With PBEsol, we obtain for Ca₁₂Si₃O₂₀H₄ in P4̄, no. 81 an E_f of -2.78 eV/atom.

Calculations on Ga₂Zn₂AgCa in P3̄m1, no. 164 with r2SCAN yield an E_f of -0.25 eV/atom.

With r2SCAN, we obtain for MoSBr in F4̄3m, no. 216 an E_f of -0.92 eV/atom.

Calculations on the (113̄) surface plane of Sc₅As₂Te₄ in P2/m, no. 10 with r2SCAN yield a specific surface energy of 0.58 J m-2.

With r2SCAN+rVV10, we obtain for Si₀.₅₄₄C₀.₁₁₄N₀.₃₄₂:H glass (21 at.% H, ρ = 2.401 g/cm³) (remark: a learned potential made the glass) a specific heat capacity in the harmonic approximation at 100 K of 0.216 J/(g K), a specific heat capacity in the harmonic approximation at 150 K of 0.383 J/(g K), a specific heat capacity in the harmonic approximation at 200 K of 0.537 J/(g K), a specific heat capacity in the harmonic approximation at 250 K of 0.672 J/(g K), a specific heat capacity in the harmonic approximation at 300 K of 0.786 J/(g K) and a specific heat capacity in the harmonic approximation at 400 K of 0.956 J/(g K).

Calculations on AuRhSr₂ in P2₁/m, no. 11 with r2SCAN yield a Vzz at the Rh nucleus of 5.45 ×10²¹ V/m².

Calculations on HfFeSi in Pnma with r2SCAN yield a density of states at the Fermi level with spin-orbit coupling of 0.21 per eV per atom and a cohesive energy per atom with spin-orbit coupling (SOC) of 5.78 eV/atom.

With r2SCAN, we obtain for Hf4IrAg in P4/mmm a density of states at the Fermi level with spin-orbit coupling of 0.49 per eV per atom.

Calculations on Ge on Zn's site in kesterite Ag2ZnGeS4 in I-4 with r2SCAN with HSE06 band edges (remark: further charges may be stable) yield an emission bandwidth at 300 K for electron capture by a center of charge +2 of 0.41 eV.

With HSE06, we obtain for C on N's site next to Sc on Al's site in wurtzite AlN in P63mc a binding energy (energy cost of separating the pair) for C_N³⁺ + Sc_Al⁰ ⇌ (C_N-Sc_Al)³⁺ of 0.85 eV, a binding energy (energy cost of separating the pair) for C_N⁰ + Sc_Al⁰ ⇌ (C_N-Sc_Al)⁰ of 0.43 eV and a binding energy (energy cost of separating the pair) for C_N¹⁻ + Sc_Al⁰ ⇌ (C_N-Sc_Al)¹⁻ of -0.06 eV.

With r2SCAN, we obtain for HfZrCu6 in Pmm2 an average volume per atom of 14.0 Å³ per atom.

With HSE06, we obtain for the (101̄0) surface plane of Ga₆LaCa₂ in P6/mmm, no. 191 (6.4 Å thin film) a mean density of states in a window of roughly ±0.2 eV centred on EF of 0.712 states/eV per atom.

With r2SCAN + spin-orbit coupling, we obtain for Al₂Fe₅ in R3̄m, no. 166 a magnetocrystalline anisotropy coefficient of 1.15 MJ/m³, a magnetocrystalline anisotropy energy of 0.12 meV per magnetic atom, a μ₀H_a of 1.7 T, a hardness parameter κ of 0.73, a theoretical maximum energy product of 546 kJ/m³ and a spin magnetization of 1.66 T.

Calculations on Cl_S in IrSbS in Pbca, no. 61 (Δμ at the growth limit of lowest defect ΔHf) with r2SCAN with HSE06 band edges (remark: further charges may be stable) yield a midgap formation energy of 1.14 eV.

Calculations on Np₃CmO₈ in R3̄m, no. 166 with r2SCAN yield a NN Np–O separation of 2.16 Å and a nearest-neighbour distance d(Cm–O) of 2.42 Å.

Calculations on InTlNa₂F₆ in R3, no. 146 with r2SCAN yield an In 5p electron count per atom (filled states) of 0.6, a barycentre of the filled part of the In 5p band referenced to the valence band edge Ev of -3.56 eV, a F 2p electron count per atom (filled states) of 5.6 and a barycentre of the filled part of the F 2p band referenced to the valence band edge Ev of -2.56 eV.